Computed values

With r²SCAN, we obtain for monoclinic Pb<sub>7</sub>Sn<sub>3</sub> [C2/m] (under biaxial strain of -2% in the (001) plane) (remark: doubtful) an E(ε) − E(0) of 4.264 meV per atom.

Calculations on monoclinic VW<sub>2</sub>MoCr [P2<sub>1</sub>/m] with r²SCAN yield a shortest V–Mo distance of 2.61 Å, a shortest W–Cr distance of 2.62 Å and a shortest W–Mo distance of 2.65 Å.

With r²SCAN, we obtain for tetragonal Ti<sub>8</sub>NiPd<sub>3</sub> [P4/mmm] a product of resistivity and electron mean free path along the least favourable axis of 19.9 ×10⁻¹⁶ Ω m².

Calculations on K2VAs2 [Ibam] with r2SCAN+rVV10 yield an E<sub>f</sub> of -0.7 eV atom⁻¹.